derived from HSE06, and from the study of a defect (r2SCAN, against HSE06's band edges) gives interstitial H in Sr3O2(SO4) (space group Cmc21) a H⁺ formation energy at the hydrogen donor level of 1.12 eV.